DFT results

Li7MnN4 in No. 137; r2SCAN; energy above hull 0.0 meV/atom; cohesive energy 3.46 eV/atom; density 2.48 g/cm³; vs lab value: Li7MnN4 (cubic, CaF2-type superstructure, P-43n): density = 2.42 g/cm³ (X-ray diffraction)